DFT results

[DFT (r2SCAN)] pyrochlore gadolinium iridate (Gd2Ir2O7): E above hull = 0.0 meV atom⁻¹, cohesive energy = 6.07 eV per atom, Fermi-level density of states = 0.26 per eV per atom, unenhanced Sommerfeld coefficient γ = 6.7 mJ/(mol K²), volumetric mass density = 10.01 g/cm³, formation energy per atom including spin-orbit coupling = -2.261 eV per atom
[DFT (r2SCAN)] LuRuAsO (space group P4/nmm): E above hull = 17 meV atom⁻¹, cohesive energy = 6.07 eV per atom, Fermi-level density of states = 0.23 per eV per atom, unenhanced Sommerfeld coefficient γ = 2.20 mJ/(mol K²), volumetric mass density = 9.70 g/cm³
[DFT (r2SCAN)] hexagonal Y₃Mg₂Cu₃ (space group P6₃/mcm): E above hull = 30 meV atom⁻¹, cohesive energy = 3.63 eV per atom, Fermi-level density of states = 0.68 per eV per atom, unenhanced Sommerfeld coefficient γ = 12.72 mJ/(mol K²), volumetric mass density = 4.94 g/cm³
[DFT (r2SCAN)] monoclinic Sc₂Ti₄Cu₃N₃ (space group C2/c): E above hull = 78 meV atom⁻¹, cohesive energy = 5.49 eV per atom, Fermi-level density of states = 0.65 per eV per atom, unenhanced Sommerfeld coefficient γ = 18.4 mJ/(mol K²), volumetric mass density = 5.50 g/cm³
[DFT (r2SCAN)] WNi2RhPt (space group P21/m): E above hull = 68 meV atom⁻¹, cohesive energy = 5.82 eV per atom, Fermi-level density of states = 0.71 per eV per atom, unenhanced Sommerfeld coefficient γ = 8.40 mJ/(mol K²), volumetric mass density = 15.16 g/cm³, formation energy per atom including spin-orbit coupling = -0.130 eV per atom
[DFT (r2SCAN)] hexagonal ScPd₅ (space group P-62m): E above hull = 19 meV atom⁻¹, cohesive energy = 4.68 eV per atom, Fermi-level density of states = 0.39 per eV per atom, unenhanced Sommerfeld coefficient γ = 5.58 mJ/(mol K²), volumetric mass density = 10.31 g/cm³
[DFT (r2SCAN)] Cr3Fe (space group Pm-3n): E above hull = 302 meV atom⁻¹, cohesive energy = 3.48 eV per atom, Fermi-level density of states = 0.51 per eV per atom, unenhanced Sommerfeld coefficient γ = 4.84 mJ/(mol K²), volumetric mass density = 7.29 g/cm³
[DFT (r2SCAN)] tetragonal Hf₃TaNi₁₂ (space group P4/mmm): E above hull = 72 meV atom⁻¹, cohesive energy = 5.57 eV per atom, Fermi-level density of states = 0.73 per eV per atom, unenhanced Sommerfeld coefficient γ = 27.4 mJ/(mol K²), volumetric mass density = 11.79 g/cm³, formation energy per atom including spin-orbit coupling = -0.398 eV per atom
[DFT (r2SCAN)] Pd8Ge2As (space group C2/m): E above hull = 5 meV atom⁻¹, cohesive energy = 4.38 eV per atom, Fermi-level density of states = 0.32 per eV per atom, unenhanced Sommerfeld coefficient γ = 8.4 mJ/(mol K²), volumetric mass density = 10.63 g/cm³
[DFT (r2SCAN)] orthorhombic HoNiSi₂ (space group Cmcm): E above hull = 0.0 meV atom⁻¹, Fermi-level density of states = 0.33 per eV per atom, unenhanced Sommerfeld coefficient γ = 3.12 mJ/(mol K²), volumetric mass density = 7.31 g/cm³
[DFT (r2SCAN)] monoclinic Ti₆Ni₅Pd (space group C2/m): E above hull = 50 meV atom⁻¹, cohesive energy = 5.00 eV per atom, Fermi-level density of states = 0.71 per eV per atom, unenhanced Sommerfeld coefficient γ = 20.2 mJ/(mol K²), volumetric mass density = 6.92 g/cm³
[DFT (r2SCAN)] Sc2Mg2Ag2AuZn (space group P-4m2): E above hull = 15 meV atom⁻¹, cohesive energy = 3.18 eV per atom, Fermi-level density of states = 0.55 per eV per atom, unenhanced Sommerfeld coefficient γ = 10.40 mJ/(mol K²), volumetric mass density = 6.96 g/cm³, formation energy per atom including spin-orbit coupling = -0.425 eV per atom